Simulation summary

SnC2O4 [C2/c] by rVV10 => lowest optical phonon frequency at Γ (imaginary shown as negative) 69.92 cm^-1
NbPdSi (niobium palladium silicide) [P-62m] by PBEsol => lowest optical phonon frequency at Γ (imaginary shown as negative) 121.5 cm^-1
SbS [P-3m1], +1.5% shear deformation between [11-20] and [0001] by r2SCAN+D3(BJ) => lowest optical phonon frequency at Γ (imaginary shown as negative) 13.82 cm^-1
Mn-Ni compound MnNi5 [Cmmm], lattice fixed to that of TaNi5 by r2SCAN => lowest optical phonon frequency at Γ (imaginary shown as negative) 175.1 cm^-1
ordered Sn0.25Ge0.5Si0.25O2 [Immm] by r2SCAN => lowest optical phonon frequency at Γ (imaginary shown as negative) 30.01 cm^-1
Y2NiGa [P4/mmm] by PBEsol => lowest optical phonon frequency at Γ (imaginary shown as negative) 102.0 cm^-1
ordered BeSnP0.5As1.5 [C2], +3% biaxial strain parallel to (001) by HSE06 => lowest optical phonon frequency at Γ (imaginary shown as negative) 91.06 cm^-1
ordered Sn0.5Ge0.5O2 [I-4m2] by r2SCAN => lowest optical phonon frequency at Γ (imaginary shown as negative) 149.1 cm^-1
MgZn5S2Se4 [Cm] by PBEsol => lowest optical phonon frequency at Γ (imaginary shown as negative) 47.74 cm^-1, average ε∞ 6.434, n_avg (long-wavelength limit, mean over directions) 2.537
SrPtWO6 (strontium platinum tungsten oxide) [P312] by r2SCAN => lowest optical phonon frequency at Γ (imaginary shown as negative) 95.29 cm^-1
VW2MoSi8 (vanadium tungsten molybdenum silicide) [Pmmm] by PBEsol => lowest optical phonon frequency at Γ (imaginary shown as negative) 150.8 cm^-1, dimensionless electron–phonon coupling λel-ph 0.190, average distance an electron travels between collisions at 300 K 10.81 nm
CdGaAlSSe3 [P1], +2% (001) biaxial strain, out-of-plane dimension fixed by HSE12 => lowest optical phonon frequency at Γ (imaginary shown as negative) 66.86 cm^-1
ScIr2NiB (scandium iridium nickel boride) [P4/mmm] by SevenNet-0 (machine-learned potential) => lowest optical phonon frequency at Γ (imaginary shown as negative) -72.27 cm^-1
Ru-Co-Ag compound RuCo2Ag [P3m1] by MACE-MPA-0 (machine-learned potential) => lowest optical phonon frequency at Γ (imaginary shown as negative) 59.78 cm^-1
Au-Cu compound Au3Cu [I4/mmm], +2.4% biaxial strain parallel to (100) by PBEsol => lowest optical phonon frequency at Γ (imaginary shown as negative) 77.80 cm^-1
Mg3Zn2S3Se2 [R3m] by PBEsol => lowest optical phonon frequency at Γ (imaginary shown as negative) 32.19 cm^-1, average ε∞ 5.271, n_avg (long-wavelength limit, mean over directions) 2.296, birefringence (ne − no) -0.081
CsNaZnS2 [I-4m2] by LDA+U => lowest optical phonon frequency at Γ (imaginary shown as negative) 58.85 cm^-1, average ε∞ 4.891, n_avg (long-wavelength limit, mean over directions) 2.212, birefringence (ne − no) -0.129
Ti-Sn compound Ti2Sn [P63/mmc], pressurized to 12 GPa by PET-MAD-S 1.6 (machine-learned potential) => lowest optical phonon frequency at Γ (imaginary shown as negative) 92.48 cm^-1
ScBrI2 [C2/m] by rVV10 => lowest optical phonon frequency at Γ (imaginary shown as negative) 34.05 cm^-1
SnPAsO6 [P312], lattice fixed to that of SnVAsO6 by HSE06 => lowest optical phonon frequency at Γ (imaginary shown as negative) 101.8 cm^-1
Li3H2F [P-3m1] by PET-MAD-S 1.6 (machine-learned potential) => lowest optical phonon frequency at Γ (imaginary shown as negative) 202.5 cm^-1
YBiO3 (yttrium bismuth oxide) [R-3], pressurized to 2 GPa by PBEsol => lowest optical phonon frequency at Γ (imaginary shown as negative) 107.2 cm^-1, average ε∞ 5.541, n_avg (long-wavelength limit, mean over directions) 2.354, birefringence (ne − no) -0.073
CdSnSiO5 [C2/c], uniaxially strained by -2.4% along [001] by r2SCAN => lowest optical phonon frequency at Γ (imaginary shown as negative) 24.58 cm^-1, average ε∞ 3.501, n_avg (long-wavelength limit, mean over directions) 1.871
In2Te5 (indium telluride) [I4/m], -4.5% (001) biaxial strain, out-of-plane dimension fixed by PET-OMAD-S (machine-learned potential) => lowest optical phonon frequency at Γ (imaginary shown as negative) 34.29 cm^-1